{"formula": "CuAl", "sg": "C2/m", "case": "(20-1) surface, ending in Al over Cu", "xc": "DFT-r2SCAN", "displacement of surface aluminum atoms away from the middle of the slab [angstrom]": -0.36}
{"formula": "CoMn₅", "sg": "Cmmm", "case": "(110) surface, outermost layer a half layer of Mn, subsurface Mn, Mn and Co", "xc": "DFT-r2SCAN", "displacement of surface manganese atoms away from the middle of the slab [angstrom]": -0.09}
{"formula": "C₁₆H₃₆Ag₂N₄O₅", "sg": "C2", "case": "(10-1) surface, outermost layer H (out of 3 H), subsurface H (out of CH₃O), C, CH₂O (out of CH₃O), 2 H, 2 H (out of 3 H) and O", "xc": "r2SCAN+rVV10", "displacement of surface hydrogen atoms away from the middle of the slab [angstrom]": -0.21}
{"formula": "Cd₅S₄Te", "sg": "R3m", "case": "(11-20) surface, outermost layer Cd5S4Te, subsurface Cd5S4Te", "xc": "r2SCAN+rVV10", "displacement of surface tellurium atoms away from the middle of the slab [angstrom]": 0.82}
{"formula": "AuMg₃", "sg": "P6₃/mmc", "case": "(0001) surface, outermost layer Mg, subsurface MgAu", "xc": "DFT-r2SCAN", "displacement of surface magnesium atoms away from the middle of the slab [angstrom]": -0.09}
{"formula": "GeTe2", "sg": "I-42d", "case": "(100) surface, ending in half a plane of Ge over 2 Te", "xc": "r2SCAN+rVV10", "displacement of surface germanium atoms away from the middle of the slab [angstrom]": -0.55}
{"formula": "Ag₂BS₄Sb", "sg": "Pmn2₁", "case": "(110) surface, outermost layer BS, subsurface S", "xc": "DFT-r2SCAN", "displacement of surface sulfur atoms away from the middle of the slab [angstrom]": 0.09, "displacement of surface boron atoms away from the middle of the slab [angstrom]": -0.54}
{"formula": "C₁₂H₆Li₂O₄", "sg": "P2₁/c", "case": "(111) surface, outermost layer O (out of HC₃O), subsurface 2 H, HC₃ (out of HC₃O) and H", "xc": "r2SCAN+rVV10", "displacement of surface oxygen atoms away from the middle of the slab [angstrom]": -0.54}